Simulation summary

Formula, System, Functional, Binding energy (positive if they attract) (Fermi level at the valence band's top) [eV], Binding energy (positive if they attract) (Fermi level at mid-gap) [eV], Binding energy (positive if they attract) (Fermi level at the conduction band's bottom) [eV], Binding energy (positive if they attract) (between neutral defects) [eV]
4H-silicon carbide, boron at the silicon position adjacent to beryllium at the silicon position, hybrid DFT (HSE06), 0.67, -0.55, -1.00, 0.67